We ran r²SCAN on AgCuV2O6 (C2/c) and found that its nearest neighbours (V–O) is 1.68 Å, its nearest neighbours (Cu–O) is 1.90 Å and its nearest neighbours (Ag–O) is 2.37 Å.